| Formula | Space group | System | Functional | γ$_{surf}$ [J m-2] |
|---|---|---|---|---|
| Ti2Pd3Ag | P4/mmm | (110) surface, 8.0 Å film | MACE-MPA-0 (machine-learned potential) | 1.42 |
| ordered GaAs$_{0.875}$P$_{0.125}$(311) surface | No. 216 | - | DFT-r2SCAN | 0.91 |
| O12 S3 Zn1 Zr1(11$\bar{2}$0) surface | No. 161 | top layer 4 O, then S and S | DFT-r2SCAN | 0.70 |
| Al1 Cr2(001) surface | No. 139 | - | DFT-r2SCAN | 1.96 |
| CdSc2O4 | Pnma | (302) surface | DFT-r2SCAN | 1.21 |
| Au1 Bi1 Sr2(111) surface | No. 225 | - | r2SCAN+rVV10 | 0.63 |
| C$_{7}$H$_{7}$NO$_{5}$U(01$\bar{2}$) surface | No. 2 | top layer H (out of O$_{2}$H$_{3}$), then O$_{2}$H$_{2}$ (out of O$_{2}$H$_{3}$) and C | r2SCAN+rVV10 | 0.16 |
| Ca3Ga3Ge2SbO14 | P321 | (10-10) surface | DFT-r2SCAN | 1.02 |